LiPt₂Al₄ in #166 | r2SCAN | cell volume (hexagonal axes, Z = 3) 320.5 Å³
PtAg in #123 | PBE | volume of the unit cell (2 atoms) 33.09 Å³
NbMoN in P4/nmm | HSE12+SOC | unit-cell volume (6 atoms) 72.82 Å³
MgErIr4 in F-43m | r2SCAN | unit cell volume (Z = 4) 409.2 Å³
CrP₄ in #15 | MACE-MPA-0 (machine-learned potential) | volume of the conventional unit cell (20 atoms) 292.8 Å³
pyrite-type ZnO₂ | PBEsol | cell volume V (Z = 4) 115.4 Å³ | volume per atom 9.618 Å³
beta-BaZrF₆ | r2SCAN | unit cell volume (32 atoms) 480.0 Å³ | volume per atom 15.00 Å³
Sr3Ga2S6 in I4/mmm | PBEsol | unit cell volume (Z = 2) 513.0 Å³
Nb₂PdSi₂ in #127 | r2SCAN | unit cell volume (10 atoms) 151.4 Å³
AlB2-type YB₂ | LDA | conventional cell volume 34.58 Å³ | number of formula units Z 1
Zr2Mo2GeC3 in P63/mmc | r2SCAN | unit cell volume (Z = 2) 208.5 Å³
CdGa₄Sb₄S in #160 | r2SCAN+rVV10 | unit cell volume (hexagonal axes) 834.3 Å³ | number of atoms in the cell 30
Ti₂MoAs₅ in #12 | r2SCAN+rVV10 | volume of the conventional unit cell (Z = 4) 551.7 Å³ | volume per atom 17.24 Å³
La₂CuTiS₆ in #225 | PBEsol | unit cell volume 791.3 Å³ | number of formula units Z 4
RbLi₂As in #160 | PET-OMat-S (machine-learned potential) | volume of the conventional unit cell (hexagonal axes) 333.1 Å³ | number of formula units Z 3 | volume per atom 27.76 Å³
SrAs in #189 | r2SCAN | unit cell volume (Z = 6) 371.6 Å³